Simulation summary

Formula & Space group & Functional & Remark & Bulk over shear modulus & Longitudinal sound speed [km/s] & Transverse sound speed [km/s] & Mean sound speed [km/s] & Debye temperature [K] & Minimum lattice thermal conductivity [W/(m K)] \\
\hline
Cr$_{3}$Ba$_{8}$N$_{8}$ & C2/m & r2SCAN meta-GGA & - & 2.06 & 3.90 & 2.12 & 2.36 & 248 & 0.56 \\
SnRh$_{6}$Mn & P4/mmm & r2SCAN meta-GGA & metallic, and in good metals electrons carry most of the heat & 2.31 & 5.55 & 2.91 & 3.25 & 398 & 1.1 \\
Sc5Sn3 & P63/mcm & r2SCAN meta-GGA & metallic, and in good metals electrons carry most of the heat & 1.38 & 5.44 & 3.30 & 3.65 & 380 & 0.82 \\
Al$_{5}$Cu$_{4}$La$_{2}$ & Fmmm & r2SCAN meta-GGA & metallic, and in good metals electrons carry most of the heat & 1.97 & 5.02 & 2.76 & 3.08 & 346 & 0.84 \\
ZrTi2Rh3 & P4/mmm & r2SCAN meta-GGA & metallic, and in good metals electrons carry most of the heat & 3.34 & 5.48 & 2.54 & 2.86 & 340 & 0.94 \\
Ga$_{3}$RhCa$_{3}$Ge$_{2}$ & P$\bar{6}$2m & r2SCAN meta-GGA & metallic, and in good metals electrons carry most of the heat & 1.71 & 4.84 & 2.78 & 3.08 & 338 & 0.78 \\
Ir$_{2}$Fe & Cmcm & r2SCAN meta-GGA & metallic, and in good metals electrons carry most of the heat & 2.26 & 4.99 & 2.63 & 2.95 & 368 & 1.0 \\
Al$_{2}$MgSc & P4/mmm & r2SCAN meta-GGA & metallic, and in good metals electrons carry most of the heat & 1.14 & 7.71 & 4.90 & 5.39 & 605 & 1.4 \\